Simulation summary

According to PBE, Nb (Im-3m) has a conventional cell volume of 36.40 Å³, a number of atoms in the cell of 2 and a volume per atom of 18.20 Å³.